Simulation summary

Crystal & Space group & Functional & Vibrational Helmholtz free energy at 50 K [meV atom⁻¹] & Vibrational Helmholtz free energy at 100 K [meV atom⁻¹] & Vibrational Helmholtz free energy at 200 K [meV atom⁻¹] & Vibrational Helmholtz free energy at 298 K [meV atom⁻¹] & Vibrational Helmholtz free energy at 600 K [meV atom⁻¹] & Vibrational Helmholtz free energy at 1000 K [meV atom⁻¹] \\
\hline
ordered Hf$_{0.875}$Zr$_{0.125}$O$_2$ & P$\bar{1}$ & r2SCAN & 69 & 67 & 59 & 43 & -40 & -205 \\
dicobalt nitride & Pnnm & r2SCAN & 55 & 53 & 42 & 22 & -76 & -263 \\
sulvanite Cu$_3$VS$_4$ & - & r2SCAN & 43 & 41 & 26 & 2 & -112 & -322 \\
VO2 & I4/m & r2SCAN+U & 76 & 75 & 69 & 57 & -16 & -166 \\
RbKS & Pnma & r2SCAN+rVV10 & 20 & 13 & -14 & -54 & -218 & -496 \\
orthorhombic CaMoO$_3$ & - & r2SCAN+U & 63 & 62 & 54 & 37 & -49 & -219 \\
calcium orthogermanate & P2$_1$/c & r2SCAN & 64 & 62 & 53 & 35 & -55 & -230 \\
Sr$_2$Ga$_2$S$_5$ & Pbca & r2SCAN & 36 & 32 & 15 & -13 & -140 & -368 \\
AcSI & R$\bar{3}$m & r2SCAN+rVV10 & 22 & 15 & -13 & -52 & -216 & -494 \\